{"compound": "BaPd₅Si₂", "space_group": "Immm, no. 71", "system": "(1 2 1) surface", "method": "r2SCAN meta-GGA", "work function Φ [eV]": 3.80}
{"compound": "Ti₂CoAl₈", "space_group": "P4/mmm, no. 123", "system": "(1 1 2) surface, non-spin-polarized", "method": "r2SCAN meta-GGA", "work function Φ [eV]": 4.31}
{"compound": "PdSn4", "space_group": "Ccce", "system": "(001) surface, ending in 2 Sn over Pd", "method": "r2SCAN meta-GGA", "work function Φ [eV]": 4.37}
{"compound": "BaOsO3", "space_group": "Pm-3m", "system": "(100) surface, ending in OsO2 over BaO", "method": "r2SCAN meta-GGA", "work function Φ [eV]": 5.97}
{"compound": "AgP₂", "space_group": "P2₁/c, no. 14", "system": "(1 0 1̄) surface, outermost layer Ag, subsurface P", "method": "r2SCAN meta-GGA", "work function Φ [eV]": 4.87}
{"compound": "PrPdPb", "space_group": "P6̄2m, no. 189", "system": "(0001) surface, outermost layer Pr₃Pd, subsurface Pd₂Pb₃", "method": "r2SCAN meta-GGA", "work function Φ [eV]": 2.87}
{"compound": "BaCaAu2", "space_group": "P4/mmm", "system": "(110) surface, 5.3 Å film", "method": "AM05", "work function Φ [eV]": 1.51}
{"compound": "La₂W₂Si₂C", "space_group": "C2/m, no. 12", "system": "(1 0 0) surface, outermost layer Si, subsurface W", "method": "r2SCAN meta-GGA", "work function Φ [eV]": 4.67}
{"compound": "Mn2Co3Si", "space_group": "Cmmm", "system": "(100) surface", "method": "r2SCAN meta-GGA", "work function Φ [eV]": 4.53}
{"compound": "AgRuTe₄", "space_group": "P2/m, no. 10", "system": "(1 0 0) surface", "method": "r2SCAN meta-GGA", "work function Φ [eV]": 5.08}
{"compound": "LaAu2", "space_group": "P6/mmm", "system": "(0001) surface, ending in half a plane of Au over La", "method": "r2SCAN meta-GGA", "work function Φ [eV]": 3.89}
{"compound": "Mn₂NbSb", "space_group": "I4/mmm, no. 139", "system": "(2 1 1) surface", "method": "r2SCAN meta-GGA", "work function Φ [eV]": 4.35}
{"compound": "Pt₇Cu", "space_group": "Fm3̄m, no. 225", "system": "(1 0 0) surface, outermost layer 4 Pt, subsurface Pt₃Cu", "method": "r2SCAN meta-GGA", "work function Φ [eV]": 5.73}
{"compound": "Zr₂Au₂In", "space_group": "P4/mbm, no. 127", "system": "(1 0 0) surface, outermost layer In, subsurface Au", "method": "r2SCAN meta-GGA", "work function Φ [eV]": 4.61}
{"compound": "Mg₂LaAu₄Zn", "space_group": "R3̄m, no. 166", "system": "(112̄0) surface, 4.5 Å thick film", "method": "r2SCAN meta-GGA", "work function Φ [eV]": 3.88}
{"compound": "Hf₅AlPb₂", "space_group": "I4/mcm, no. 140", "system": "(1 0 1) surface, 4.9 Å thick film", "method": "GGA-PBEsol", "work function Φ [eV]": 4.27}
{"compound": "Rh₃Sn₂Ge", "space_group": "P6̄, no. 174", "system": "(0001) surface", "method": "r2SCAN meta-GGA", "work function Φ [eV]": 4.60}
{"compound": "Ti₂NbBi", "space_group": "P4/mmm, no. 123", "system": "(0 0 1) surface, outermost layer a half layer of Bi, subsurface Ti", "method": "r2SCAN meta-GGA", "work function Φ [eV]": 4.72}
{"compound": "HfTi₆Sn₄", "space_group": "R3̄m, no. 166", "system": "(011̄2) surface, outermost layer Sn, subsurface 2 Ti", "method": "r2SCAN meta-GGA", "work function Φ [eV]": 4.31}
{"compound": "U₂Mo₃Si₄", "space_group": "P2₁/c, no. 14", "system": "(0 0 1) surface, outermost layer Mo, subsurface U", "method": "r2SCAN meta-GGA", "work function Φ [eV]": 3.40}
{"compound": "Ta₂Au", "space_group": "P4₂/mnm, no. 136", "system": "(1 1 0) surface, outermost layer TaAu₂, subsurface Ta₂Au₂", "method": "r2SCAN meta-GGA", "work function Φ [eV]": 4.74}
{"compound": "W4Mo", "space_group": "I4/mmm", "system": "(215) surface", "method": "r2SCAN meta-GGA", "work function Φ [eV]": 4.25}
{"compound": "Na₂MnTiS₄", "space_group": "P2/m, no. 10", "system": "(2 0 1̄) surface", "method": "r2SCAN meta-GGA", "work function Φ [eV]": 3.53}
{"compound": "V2C", "space_group": "Pnma", "system": "(301) surface", "method": "r2SCAN meta-GGA", "work function Φ [eV]": 4.49}